Computed values

Calculations on O substituting for F (site 6 of 6) in a sheet of CuV2F12 (2.08% O) with HSE yield an out-of-plane distance between the outermost atoms of 7.159 angstrom, a d_avg (doped site to nearest atom) of 1.715 angstrom and a relative change in area per atom of -2.330 %.